DFT (r2SCAN) gives hexagonal Ti5Ga3 (space group No. 193) a unit cell volume of 263.2 Å³, a number of atoms in the cell of 16 and a volume per atom of 16.45 Å³.
DFT (r2SCAN) gives tetragonal Ir5Au2Ga5 (space group No. 99) a cell volume of 174.7 Å³ and a number of atoms in the cell of 12.
DFT (r2SCAN) gives monoclinic BaSrPbGe (space group No. 5) a conventional cell volume of 282.0 Å³, a number of formula units Z of 2 and a volume per atom of 35.26 Å³.
DFT (r2SCAN) predicts that triclinic Hg2SiSeS3 (space group No. 1) has a volume of the conventional unit cell of 169.2 Å³, a number of atoms in the cell of 7 and a volume per atom of 24.17 Å³.
DFT (r2SCAN) predicts that cubic Cr3Pd (space group No. 223) has a cell volume V of 98.58 Å³ and a number of atoms in the cell of 8.
DFT (r2SCAN) predicts that rhombohedral BaNiCu2 (space group No. 160) has a unit-cell volume (hexagonal axes, 12 atoms) of 246.4 Å³.
DFT (r2SCAN) gives trigonal Ca6N3HBr2 (space group No. 164) a unit-cell volume of 226.4 Å³ and a number of atoms in the cell of 12.
DFT (r2SCAN) predicts that monoclinic Co3In2O8 (space group No. 12) has a unit cell volume of 269.9 Å³ and a number of formula units Z of 2.
DFT (PBE) predicts that tetragonal CsPd2Si2 (space group No. 139) has a unit-cell volume (10 atoms) of 257.3 Å³.
SevenNet-0 (machine-learned potential) gives cubic ordered LiI0.875Cl0.125 (space group No. 225) a volume of the unit cell (64 atoms) of 1674 Å³.
HSE12+SOC predicts that B2 MgLa (space group Pm-3m) has a unit cell volume of 63.77 Å³ and a number of atoms in the cell of 2.
MACE-MPA-0 (machine-learned potential) gives AcLaTl2Se3S (space group Pm) a unit cell volume of 268.1 Å³ and a number of atoms in the cell of 8.
DFT (PBEsol) gives tetragonal Sc8Zr2ZnIn (space group No. 139) a volume of the unit cell of 531.5 Å³, a number of formula units Z of 2 and a volume per atom of 22.15 Å³.
DFT (r2SCAN) predicts that trigonal K3Na3CaMn12Ga4As12Te4 (space group No. 164) has a unit cell volume of 971.5 Å³ and a number of atoms in the cell of 39.
PET-OMat-S (machine-learned potential) gives ferroelectric LiNbO3 a volume of the conventional unit cell (hexagonal axes, Z = 6) of 331.7 Å³.
r²SCAN+rVV10 predicts that tetragonal Na2InSn (space group No. 123) has a cell volume V (Z = 1) of 101.0 Å³.
r²SCAN+SOC gives hexagonal SrAgSn (space group No. 189) a conventional cell volume (Z = 3) of 241.5 Å³.
DFT (PBE) predicts that 2H-ZnS has a unit-cell volume (4 atoms) of 80.93 Å³ and a volume per atom of 20.23 Å³.
MACE-MPA-0 (machine-learned potential) predicts that orthorhombic Sb2GeO5 (space group No. 36) has a unit cell volume (32 atoms) of 485.6 Å³.
OFR2 predicts that cubic Mg3InN (space group No. 221) has a unit cell volume (Z = 1) of 81.42 Å³.
MACE-MPA-0 (machine-learned potential) gives CoCd2 (space group Fddd) a unit cell volume of 873.6 Å³ and a number of formula units Z of 16.
hybrid DFT (HSE06) gives monoclinic Rb2K2AgAuSb2 (space group No. 6) a cell volume (16 atoms) of 586.0 Å³.
DFT (PBE) predicts that ZnV2O6 (space group I4/mmm) has a unit-cell volume of 1001 Å³ and a number of atoms in the cell of 36.
hybrid DFT (HSE06) predicts that Sr2InTa3O11 (space group P63/m) has a unit cell volume (Z = 2) of 423.0 Å³.